First-principles data

DFT-r2SCAN predicts that the strontium lanthanum gold germanide SrLaAu2Ge2 (space group Imm2, No. 44) has a conventional cell volume of 295.2 Å³ and a number of atoms in the cell of 12.

DFT-PBEsol predicts that Ti3Ru2Ga3 intermetallic (space group P-62m, No. 189) has a conventional cell volume of 122.5 Å³ and a number of atoms in the cell of 8.

DFT-r2SCAN predicts that Hf4C3F2 (space group P-3m1, No. 164) has a conventional cell volume (Z = 1) of 119.3 Å³.

DFT-r2SCAN predicts that BaSnBi2 intermetallic (space group Cmcm, No. 63) has a conventional cell volume (Z = 4) of 565.4 Å³.

DFT-PBEsol predicts that RaPbSO6 (space group P312, No. 149) has a conventional cell volume of 135.9 Å³ and a number of atoms in the cell of 9.

DFT-r2SCAN predicts that the yttrium platinum zinc oxide Y2PtZnO6 (space group R-3, No. 148) has a conventional cell volume (hexagonal axes, 30 atoms) of 357.0 Å³.

DFT-r2SCAN predicts that YCoGa3 (space group Pnma) has a conventional cell volume (Z = 4) of 342.0 Å³.

SCAN gives Ga4PBi3 (space group P-43m, No. 215) a conventional cell volume (Z = 1) of 228.3 Å³.

DFT-r2SCAN predicts that MoNi2Rh (space group Pmmn) has a conventional cell volume of 99.44 Å³ and a number of atoms in the cell of 8.

r²SCAN+rVV10 gives Y8Pt3Te4S (space group R-3m, No. 166) a conventional cell volume (hexagonal axes, Z = 3) of 1273 Å³.

OFR2 gives Rb2SnCl4I2 (space group I4/mmm) a conventional cell volume (18 atoms) of 591.3 Å³ and a volume per atom of 32.85 Å³.

DFT-r2SCAN predicts that Al4AsO3 (space group I4/mmm, No. 139) has a conventional cell volume of 215.7 Å³, a number of atoms in the cell of 16 and a volume per atom of 13.48 Å³.

optB86b-vdW predicts that TaW3 intermetallic (space group P4/nmm, No. 129) has a conventional cell volume of 130.8 Å³, a number of formula units Z of 2 and a volume per atom of 16.35 Å³.

SevenNet-0+D3(BJ) (machine-learned potential) gives the bismuth vanadium carbide BiVC2 (space group P6_3mc, No. 186) (remark: doubtful: it relaxed to a cell whose proportions differ from the given one's by over 8%) a conventional cell volume (8 atoms) of 117.1 Å³ and a volume per atom of 14.64 Å³.

DFT-r2SCAN gives the lithium gold arsenide Li4AuAs2 (space group C2/m, No. 12) a conventional cell volume of 456.4 Å³, a number of atoms in the cell of 28 and a volume per atom of 16.30 Å³.

DFT-r2SCAN predicts that the lanthanum rhodium phosphide La2Rh4P3 (space group I-4m2, No. 119) has a conventional cell volume (Z = 2) of 322.7 Å³.